First-principles data

Calculations on the (100) ordered Hg0.5Cd0.5Te surface (Pbam) with r2SCAN+rVV10 yield a surface energy γ of 0.2 J/m^2.